Computed values

barium carbide (BaC2) (space group C2/c) by r²SCAN => unit cell volume 280.4 Å³, number of formula units Z 4
Ir (space group I4/mmm) by r²SCAN => unit cell volume (2 atoms) 29.51 Å³, volume per atom 14.75 Å³
K4AgAuSb2 (space group C2/m) by GGA-PBEsol => unit cell volume (Z = 2) 526.1 Å³
Nb2VC2 (space group R-3m) by r²SCAN => unit cell volume (hexagonal axes, Z = 3) 180.3 Å³
Hf5ZrC3O2 (space group P1) by HSE06 => unit cell volume 145.8 Å³, number of atoms in the cell 11
Sb2SiO5 (space group Cmc21) by r²SCAN => unit cell volume 436.8 Å³, number of formula units Z 4
MgBe2N2 (space group P-3m1) by r²SCAN => unit cell volume (5 atoms) 37.86 Å³, volume per atom 7.572 Å³
Sr2SnS3F2 (space group Pnma) by PBE0 => unit cell volume (Z = 4) 676.5 Å³